Simulation summary

DFT (PBEsol) gives rhombohedral BaRhSi₂ (#166) a conventional cell volume (hexagonal axes, 12 atoms) of 254.2 Å³.
DFT (PBEsol) predicts that 6H-carborundum has a conventional cell volume of 124.2 Å³ and a number of formula units Z of 6.
r2SCAN+rVV10 gives orthorhombic Ba₂Sb (#62) a conventional cell volume (Z = 4) of 498.5 Å³ and a volume per atom of 41.54 Å³.
DFT (PBEsol) predicts that rhombohedral GaN₄ScY₂ (#166) has a conventional cell volume (hexagonal axes) of 294.1 Å³ and a number of atoms in the cell of 24.
PW91 predicts that orthorhombic CoFeNiPt (#47) has a conventional cell volume of 49.94 Å³ and a number of formula units Z of 1.
r2SCAN+rVV10 gives monoclinic C₅H₆CdCl₃N₃O₂ (#15) a conventional cell volume of 2059 Å³ and a number of formula units Z of 8.
DFT-LDA predicts that CoNi2Ga3 (P4/mmm) has a conventional cell volume (Z = 1) of 68.63 Å³.
PET-OMat-S (machine-learned potential) predicts that cubic CuTi₃ (#223) has a conventional cell volume of 124.4 Å³, a number of atoms in the cell of 8 and a volume per atom of 15.55 Å³.